DFT results

FMoNaO3 in Pc by HSE06, of the electrons alone, at long wavelengths -> n_max − n_min 0.305, index of refraction (n) 1.736
BaCl6LaNa in P3 by r2SCAN, of the electrons alone, at long wavelengths -> n_max − n_min 0.037, index of refraction (n) 1.803
CsScTe2 in P63/mmc by r2SCAN, of the electrons alone, at long wavelengths -> n_max − n_min 0.418, index of refraction (n) 2.654
La2PbS4 in P-4 by r2SCAN, of the electrons alone, at long wavelengths -> n_max − n_min 0.043, index of refraction (n) 2.927
NaF in P42/m by r2SCAN, of the electrons alone, at long wavelengths -> n_max − n_min 0.006, index of refraction (n) 1.311; vs measured: NaF (Fm-3m): refractive index 1.326 (single crystal, visible)
KBrF2 in R-3m by HSE06, of the electrons alone, at long wavelengths -> n_max − n_min 0.202, index of refraction (n) 1.434
BiI4NaO12 in P2_12_12 by r2SCAN, of the electrons alone, at long wavelengths -> n_max − n_min 0.061, index of refraction (n) 2.134
AuCuH2Se2 in P2/c by r2SCAN, of the electrons alone -> n_max − n_min 0.494, index of refraction (n) 2.650
ClO4V in P2_1 by r2SCAN, of the electrons alone, at long wavelengths -> n_max − n_min 0.473, index of refraction (n) 2.135
KGaSe2 in I4/mcm by r2SCAN, of the electrons alone, at long wavelengths -> n_max − n_min 0.332, index of refraction (n) 2.278
zinc monouranate in Imma by r2SCAN, of the electrons alone -> n_max − n_min 0.415, index of refraction (n) 2.341
F4HgK2 in I4/mmm by r2SCAN, of the electrons alone, at long wavelengths -> n_max − n_min 0.047, index of refraction (n) 1.518
AlCuNa2P2 in Ibam by r2SCAN, of the electrons alone, at long wavelengths -> n_max − n_min 0.489
lithium aluminum hexafluoride in R-3c by r2SCAN, of the electrons alone, at long wavelengths -> n_max − n_min 0.006, index of refraction (n) 1.323; vs measured: Li3AlF6 (Pna21): refractive index 1.3714
magnesium indium selenide in I-4 by r2SCAN, of the electrons alone, at long wavelengths -> n_max − n_min 0.042, index of refraction (n) 2.446
CuGa3P2S2 in P-4m2 by r2SCAN, of the electrons alone, at long wavelengths -> n_max − n_min 0.035, index of refraction (n) 2.910
stibioclaudetite (AsO3Sb) in P2_1/c by HSE06+D3, of the electrons alone, at long wavelengths -> n_max − n_min 0.127, index of refraction (n) 2.044
AgBSe4Sn in I-4 by r2SCAN, of the electrons alone, at long wavelengths -> n_max − n_min 0.021, index of refraction (n) 2.867
AuPRb in P4_12_12 by r2SCAN, of the electrons alone, at long wavelengths -> n_max − n_min 0.131, index of refraction (n) 2.582
tetragonal barium carbodiimide by HSE06, of the electrons alone, at long wavelengths -> n_max − n_min 0.195, index of refraction (n) 1.896
WZ indium monoarsenide by HSE06+D3, of the electrons alone, at long wavelengths -> n_max − n_min 0.049, index of refraction (n) 3.275; vs measured: InAs (F-43m): refractive index 3.5 (at 4000 nm)
BrI3Tl2 in P4/nmm by r2SCAN, of the electrons alone, at long wavelengths -> n_max − n_min 0.956, index of refraction (n) 2.487
AlTaO4 in C2/m by r2SCAN, of the electrons alone, at long wavelengths -> n_max − n_min 0.087, index of refraction (n) 1.910
CN4Zr2 in P-3m1 by r2SCAN, of the electrons alone, at long wavelengths -> n_max − n_min 0.259, index of refraction (n) 2.520
K2CuBi in Cmcm by r2SCAN, of the electrons alone, at long wavelengths -> n_max − n_min 0.517, index of refraction (n) 2.645
ZrV2O6F2 in C2/m by r2SCAN, of the electrons alone, at long wavelengths -> n_max − n_min 0.331, index of refraction (n) 1.954
S4Sc2Zn thiospinel by r2SCAN, of the electrons alone, at long wavelengths -> n_max − n_min 0.000, index of refraction (n) 2.615
dihydrogen dioxide in P4_12_12 by HSE06, of the electrons alone, at long wavelengths -> n_max − n_min 0.010, index of refraction (n) 1.433
LiNbS2 in R3m by r2SCAN, of the electrons alone, at long wavelengths -> n_max − n_min 1.302
CsLaS2 in R-3m by r2SCAN, of the electrons alone, at long wavelengths -> n_max − n_min 0.165, index of refraction (n) 2.108
CClNPbS in Pnma by r2SCAN, of the electrons alone, at long wavelengths -> n_max − n_min 0.389, index of refraction (n) 2.246
RbTlP2Se6 in Imm2 by r2SCAN, of the electrons alone -> n_max − n_min 0.329, index of refraction (n) 2.537